* BiCrS3 (P2_1/m): r2SCAN+rVV10 shifted to the HSE06 gap long-wavelength refractive index 3.26, electronic dielectric constant 10.6, real refractive index (589 nm) 3.62, optical anisotropy Δn in the long-wavelength limit 0.432, birefringence value (Δn) at λ = 589 nm 0.147, lowest photon energy with direct absorption coefficient α_dir ≥ 1 μm⁻¹ 1.21 eV
* C2H8Br3CuNO (P-1): r2SCAN+rVV10 shifted to the HSE06 gap long-wavelength refractive index 1.85, electronic dielectric constant 3.43, real refractive index (589 nm) 2.03, optical anisotropy Δn in the long-wavelength limit 0.301, birefringence value (Δn) at λ = 589 nm 0.572, lowest photon energy with direct absorption coefficient α_dir ≥ 1 μm⁻¹ 2.25 eV
* KBe2B2O4(BO3) (Pmn2_1): r2SCAN shifted to the HSE06 gap long-wavelength refractive index 1.53, electronic dielectric constant 2.35, real refractive index (589 nm) 1.54, optical anisotropy Δn in the long-wavelength limit 0.034, birefringence value (Δn) at λ = 589 nm 0.035, Abbe number V_d 81
* RbPbIO6 (P6_322): r2SCAN shifted to the HSE06 gap long-wavelength refractive index 1.81, electronic dielectric constant 3.29, real refractive index (589 nm) 1.86, optical anisotropy Δn in the long-wavelength limit 0.106, birefringence value (Δn) at λ = 589 nm 0.122, Abbe number V_d 21
* ordered NaAlTe0.5S1.5 (C2): r2SCAN+rVV10 shifted to the HSE06 gap long-wavelength refractive index 2.11, electronic dielectric constant 4.45, real refractive index (589 nm) 2.19, optical anisotropy Δn in the long-wavelength limit 0.092, birefringence value (Δn) at λ = 589 nm 0.110, Abbe number V_d 19
* BaMgTaN3 (Cmcm): r2SCAN shifted to the HSE06 gap long-wavelength refractive index 2.50, electronic dielectric constant 6.27, real refractive index (589 nm) 2.66, optical anisotropy Δn in the long-wavelength limit 0.109, birefringence value (Δn) at λ = 589 nm 0.136, Abbe number V_d 11
* Rb2K2OAt2 (I4/mmm): r2SCAN+rVV10 shifted to the HSE06 gap long-wavelength refractive index 1.78, electronic dielectric constant 3.17, real refractive index (589 nm) 1.87, optical anisotropy Δn in the long-wavelength limit 0.039, birefringence value (Δn) at λ = 589 nm 0.063, lowest photon energy with direct absorption coefficient α_dir ≥ 1 μm⁻¹ 2.23 eV
* C10H12La2O16 (P2_1/c): r2SCAN+rVV10 shifted to the HSE06 gap long-wavelength refractive index 1.65, electronic dielectric constant 2.73, real refractive index (589 nm) 1.67, optical anisotropy Δn in the long-wavelength limit 0.118, birefringence value (Δn) at λ = 589 nm 0.124, Abbe number V_d 55
* Ag9GaS6 (P1): r2SCAN shifted to the HSE06 gap long-wavelength refractive index 2.92, electronic dielectric constant 8.53, real refractive index (589 nm) 3.05, optical anisotropy Δn in the long-wavelength limit 0.077, birefringence value (Δn) at λ = 589 nm 0.132, lowest photon energy with direct absorption coefficient α_dir ≥ 1 μm⁻¹ 0.98 eV
* SrSn3Te4 (P4/mmm): r2SCAN+rVV10 shifted to the HSE06 gap long-wavelength refractive index 5.24, electronic dielectric constant 27.5, real refractive index (589 nm) 3.27, optical anisotropy Δn in the long-wavelength limit 0.890, birefringence value (Δn) at λ = 589 nm 1.237, lowest photon energy with direct absorption coefficient α_dir ≥ 1 μm⁻¹ 0.69 eV
* K2SnAs2S6 (P-3): r2SCAN+rVV10 shifted to the HSE06 gap long-wavelength refractive index 2.43, electronic dielectric constant 5.91, real refractive index (589 nm) 2.73, optical anisotropy Δn in the long-wavelength limit 0.329, birefringence value (Δn) at λ = 589 nm 0.557, lowest photon energy with direct absorption coefficient α_dir ≥ 1 μm⁻¹ 2.22 eV
* Rb3Th2NpN6 (C2/m): r2SCAN shifted to the HSE06 gap+SOC long-wavelength refractive index 2.43, electronic dielectric constant 5.93, real refractive index (589 nm) 2.70, optical anisotropy Δn in the long-wavelength limit 0.407, birefringence value (Δn) at λ = 589 nm 0.583, lowest photon energy with direct absorption coefficient α_dir ≥ 1 μm⁻¹ 1.97 eV
* Ba2CaIn2P4 (C2/m): r2SCAN+rVV10 shifted to the HSE06 gap long-wavelength refractive index 3.04, electronic dielectric constant 9.23, real refractive index (589 nm) 3.63, optical anisotropy Δn in the long-wavelength limit 0.116, birefringence value (Δn) at λ = 589 nm 0.254, lowest photon energy with direct absorption coefficient α_dir ≥ 1 μm⁻¹ 1.43 eV
* CsC2N7O6 (P-1): r2SCAN shifted to the HSE06 gap long-wavelength refractive index 1.68, electronic dielectric constant 2.82, real refractive index (589 nm) 1.71, optical anisotropy Δn in the long-wavelength limit 0.130, birefringence value (Δn) at λ = 589 nm 0.145, Abbe number V_d 27
* Rb4AuI2Cl (P2/m): r2SCAN+rVV10 shifted to the HSE06 gap long-wavelength refractive index 1.78, electronic dielectric constant 3.18, real refractive index (589 nm) 1.85, optical anisotropy Δn in the long-wavelength limit 0.011, birefringence value (Δn) at λ = 589 nm 0.015, Abbe number V_d 16
* Tl2AlPu3O12 (C2/m): r2SCAN shifted to the HSE06 gap long-wavelength refractive index 2.27, electronic dielectric constant 5.15, real refractive index (589 nm) 2.48, optical anisotropy Δn in the long-wavelength limit 0.221, birefringence value (Δn) at λ = 589 nm 0.415, lowest photon energy with direct absorption coefficient α_dir ≥ 1 μm⁻¹ 2.49 eV
* Ba2SrAs4 (Fdd2): r2SCAN+rVV10 shifted to the HSE06 gap long-wavelength refractive index 3.04, electronic dielectric constant 9.22, real refractive index (589 nm) 3.75, optical anisotropy Δn in the long-wavelength limit 0.329, birefringence value (Δn) at λ = 589 nm 1.350, lowest photon energy with direct absorption coefficient α_dir ≥ 1 μm⁻¹ 1.43 eV
* Ra2P2S6 (P21/c): r2SCAN+rVV10 shifted to the HSE06 gap long-wavelength refractive index 2.22, electronic dielectric constant 4.92, real refractive index (589 nm) 2.30, optical anisotropy Δn in the long-wavelength limit 0.109, birefringence value (Δn) at λ = 589 nm 0.119, Abbe number V_d 21
* Ag2Nb4O11 (R-3c): r2SCAN shifted to the HSE06 gap long-wavelength refractive index 2.39, electronic dielectric constant 5.71, real refractive index (589 nm) 2.50, optical anisotropy Δn in the long-wavelength limit 0.118, birefringence value (Δn) at λ = 589 nm 0.160, Abbe number V_d 16
* Mg30CoFeO32 (P4/mmm): r2SCAN+U shifted to the HSE06 gap long-wavelength refractive index 1.72, electronic dielectric constant 2.97, real refractive index (589 nm) 1.74, optical anisotropy Δn in the long-wavelength limit 0.002, birefringence value (Δn) at λ = 589 nm 0.002, Abbe number V_d 58
* C14H19NO5 (P1): r2SCAN+rVV10 shifted to the HSE06 gap long-wavelength refractive index 1.64, electronic dielectric constant 2.69, real refractive index (589 nm) 1.67, optical anisotropy Δn in the long-wavelength limit 0.184, birefringence value (Δn) at λ = 589 nm 0.216, Abbe number V_d 30
* K2PbTeO6 (R3): r2SCAN shifted to the HSE06 gap long-wavelength refractive index 1.85, electronic dielectric constant 3.41, real refractive index (589 nm) 1.90, optical anisotropy Δn in the long-wavelength limit 0.090, birefringence value (Δn) at λ = 589 nm 0.108, Abbe number V_d 20
* AgC2N3 (P3121): r2SCAN+rVV10 shifted to the HSE06 gap long-wavelength refractive index 2.00, electronic dielectric constant 3.99, real refractive index (589 nm) 2.06, optical anisotropy Δn in the long-wavelength limit 0.655, birefringence value (Δn) at λ = 589 nm 0.717, Abbe number V_d 24
* magnesium metagermanate (P2_1/m): r2SCAN+rVV10 shifted to the HSE06 gap long-wavelength refractive index 1.69, electronic dielectric constant 2.87, real refractive index (589 nm) 1.71, optical anisotropy Δn in the long-wavelength limit 0.025, birefringence value (Δn) at λ = 589 nm 0.025, Abbe number V_d 51 [measured: MgGeO3 (phase not stated): refractive index 1.759 (at 589 nm, greatest principal value)]
* Li2USnSe4 (P2/m): r2SCAN shifted to the HSE06 gap long-wavelength refractive index 2.85, electronic dielectric constant 8.10, real refractive index (589 nm) 3.18, optical anisotropy Δn in the long-wavelength limit 0.333, birefringence value (Δn) at λ = 589 nm 0.920, lowest photon energy with direct absorption coefficient α_dir ≥ 1 μm⁻¹ 1.63 eV
* MgB2S4 (P21/c): r2SCAN shifted to the HSE06 gap long-wavelength refractive index 2.22, electronic dielectric constant 4.92, real refractive index (589 nm) 2.29, optical anisotropy Δn in the long-wavelength limit 0.045, birefringence value (Δn) at λ = 589 nm 0.051, Abbe number V_d 25
* RbCm(SO4)2 (P2/c): r2SCAN shifted to the HSE06 gap long-wavelength refractive index 1.60, electronic dielectric constant 2.56, real refractive index (589 nm) 1.61, optical anisotropy Δn in the long-wavelength limit 0.035, birefringence value (Δn) at λ = 589 nm 0.036, Abbe number V_d 86
* Pb3Mg3(TeO6)(PO4)2 (P321): r2SCAN shifted to the HSE06 gap long-wavelength refractive index 1.85, electronic dielectric constant 3.41, real refractive index (589 nm) 1.88, optical anisotropy Δn in the long-wavelength limit 0.014, birefringence value (Δn) at λ = 589 nm 0.015, Abbe number V_d 36
* cesium silver bismuth bromide double perovskite: r2SCAN+rVV10 shifted to the HSE06 gap long-wavelength refractive index 2.15, electronic dielectric constant 4.63, real refractive index (589 nm) 2.33, lowest photon energy with direct absorption coefficient α_dir ≥ 1 μm⁻¹ 3.20 eV, calculated absorption onset relative to the band gap 1.13 eV, lowest photon energy with direct absorption coefficient α_dir ≥ 10 μm⁻¹ 3.20 eV
* K2MgSnSe4 (I-42m): r2SCAN+rVV10 shifted to the HSE06 gap long-wavelength refractive index 2.28, electronic dielectric constant 5.20, real refractive index (589 nm) 2.43, optical anisotropy Δn in the long-wavelength limit 0.165, birefringence value (Δn) at λ = 589 nm 0.198, Abbe number V_d 10
* Na3PdIn3O8 (R-3m): r2SCAN shifted to the HSE06 gap long-wavelength refractive index 2.00, electronic dielectric constant 3.98, real refractive index (589 nm) 2.06, optical anisotropy Δn in the long-wavelength limit 0.164, birefringence value (Δn) at λ = 589 nm 0.188, Abbe number V_d 19
* Rb3CaMn2F9 (P-3m1): r2SCAN+U shifted to the HSE06 gap long-wavelength refractive index 1.48, electronic dielectric constant 2.20, real refractive index (589 nm) 1.49, optical anisotropy Δn in the long-wavelength limit 0.000, birefringence value (Δn) at λ = 589 nm 0.000, Abbe number V_d 85